First-principles data

formula	space group	case	theory	result
YNiHgGe₂	I4̄m2, tetragonal	biaxial ε∥ = +0.75%, (001) plane	r²SCAN	electronic DOS in a window of about ±0.2 eV centered on the Fermi energy 0.250 states/eV per atom; elastic strain energy 0.973 meV/atom; ⟨σ∥⟩ (tension positive) 0.973 GPa
PtMoS₄	C2/m, monoclinic	at the lattice parameters of PtMoSe₄	SCAN	electronic DOS in a window of about ±0.2 eV centered on the Fermi energy 0.541 states/eV per atom
SrZnAg	P6̄m2, hexagonal	-	mBEEF	electronic DOS in a window of about ±0.2 eV centered on the Fermi energy 0.560 states/eV per atom; Fermi velocity averaged over the Fermi surface 6.542 10⁵ m/s
MoIr	P4/mmm, tetragonal	-	r2SCAN+SOC	electronic DOS in a window of about ±0.2 eV centered on the Fermi energy 0.479 states/eV per atom